Task: estimate the r²SCAN result for the (001) surface of Ho2Al2Ge3 (space group C2/m).
Answer: surface energy γ 0.89 J/m2

Q: What does r²SCAN give for the (1-11) surface of MnGa7Si8O28 (space group P1)?
A: The surface energy γ is 1.04 J/m2.

Q: What does r²SCAN give for the Mössbauer signal from 99Ru nuclei in Al₆ZnRu₅ (space group #71)?
A: The mean IS (vs. metallic Ru) is -0.45 mm/s.

Q: What does r²SCAN give for LaAgS₂O₈ (space group #164)?
A: The incompressibility K is 63.3 GPa.

Task: estimate the r²SCAN result for Ir₆NbMg₅ (space group #71).
Answer: mean atoms-in-molecules (AIM) basin volume for Mg 4.8 Å³, mean atoms-in-molecules (AIM) basin volume for Nb 11.6 Å³ and mean atoms-in-molecules (AIM) basin volume for Ir 24.0 Å³

Task: estimate the r²SCAN+rVV10 with HSE06 band edges result for an arsenic vacancy defect in As₂Se₂S (space group #12) (Wyckoff position 4i (0.11, 0, 0.42)) (remark: further charges may be stable).
Answer: (+1/-3) charge transition level above the VBM 0.43 eV and (+1/-3) charge transition level below the CBM 0.68 eV

Task: estimate the HISS result for the (010) face of HgAg₂SiSeTe₃ (space group #8) (13.1 Å thick film).
Answer: surface electron affinity χ 4.35 eV

Task: estimate the r²SCAN result for PbGe₃ (space group #122).
Answer: formation energy per atom 0.14 eV atom⁻¹

Task: estimate the r²SCAN result for ZrCu₂Sr₂S₅ (space group #12).
Answer: optical dielectric constant 7.83, ionic permittivity 17.7, refractive index n 2.80, linear birefringence 0.450, normal-incidence reflectivity from ε∞ 0.224 and αel 34.3 Å³ per formula unit

Q: What does PBEsol+U give for hexagonal perovskite Ru₂YbBa₃O₉?
A: The highest LO frequency of the IR-active modes is 731 1/cm.

Task: estimate the r²SCAN result for Pd₅BaGe₃ (space group #63).
Answer: bulk modulus 112 GPa

Q: What does HSE12 give for Cd₄PbSe₅ (space group #44) (-4.5% [001] uniaxial strain, lateral dimensions fixed)?
A: The theoretical Eg^dir is 2.539 eV.

Q: What does r²SCAN give for the (100) face of Zn₄VZr (space group #216)?
A: The surface energy γ is 1.76 J/m2.

Task: estimate the r²SCAN+rVV10 result for TiPb₁₅O₁₇ (space group #25).
Answer: O 2p electron count per atom (filled states) 4.9 and oxygen 2p band centre (filled states only, valence band top at zero) -2.85 eV

Task: estimate the r²SCAN result for Y₃LaS₆ (space group #11) (remark: without LO-TO splitting).
Answer: highest Γ-point phonon frequency 344 1/cm

Task: estimate the r²SCAN+rVV10 with HSE06 band edges result for the cubic YNiBi(110)/orthorhombic Sb₂S₃(100) interface.
Answer: hole barrier from the film into the substrate 1.04 eV and electron barrier from the substrate into the film -0.52 eV

Q: What does r²SCAN+rVV10 give for P4/mmm PdHg(101) on P21/m V2O5(001)?
A: The d_min (film–substrate) is 2.10 angstrom and the interface dipole is -2.58 eV.

Task: estimate the r²SCAN result for HfThBa₂O₆ (space group #87).
Answer: Ba-site Vzz -9.91 ×10²¹ V/m², η of the EFG at Ba 0.00, Ba quadrupolar coupling constant CQ (absolute value) 56.5 MHz, position of the highest-frequency peak in the barium NQR spectrum 28.3 MHz, Th-site Vzz -0.66 ×10²¹ V/m² and η of the EFG at Th 0.00

Q: What does r²SCAN give for Ga₃In₃PtGe₂ (space group #189)?
A: The spectral reflectance R(λ) at 450 nm is 78 %, the spectral reflectance R(λ) at 550 nm is 78 %, the spectral reflectance R(λ) at 633 nm is 76 % and the spectral reflectance R(λ) at 650 nm is 76 %.

Q: What does PET-OMAD-S (machine-learned potential) give for SnIrZrLi (space group #129)?
A: The cell volume per atom is 17.2 Å^3/atom.

Q: What does rVV10 give for Pt₃CoSe₈ (space group #166)?
A: The cell volume per atom is 22.3 Å^3/atom.

Task: estimate the HSE result for the (100) face of MoInO₄ (space group #14) (terminated by O over Mo, from the bulk band edges).
Answer: surface electron affinity χ 6.26 eV

Task: estimate the r²SCAN result for ZnNi₈Si₂ (space group #71) (remark: metallic, and in good metals electrons carry most of the heat).
Answer: Pugh ratio (K/G) 2.57, longitudinal wave velocity 6.18 km s⁻¹, speed of sound (transverse waves) 3.13 km s⁻¹, mean sound velocity vm 3.51 km s⁻¹, Debye temperature 470 K and amorphous limit of the lattice thermal conductivity 1.4 W/(m·K)

Q: What does r²SCAN give for Hf₃C₂N (space group #71)?
A: The phonon-limited resistivity at 300 K along the most conductive direction (r2SCAN) is 10.40 micro-ohm cm, the resistivity ratio of the least conductive to the most conductive direction at the r2SCAN level is 1.16, the phonon-limited resistivity at 77 K from the Ziman formula (r2SCAN) is 1.04 micro-ohm cm, the temperature coefficient of the phonon-limited resistivity at 300 K in r2SCAN is 0.479 % per K, the Drude momentum relaxation time at T = 300 K calculated with r²SCAN is 12.8 fs and the ħω_p (r²SCAN) is 5.84 eV.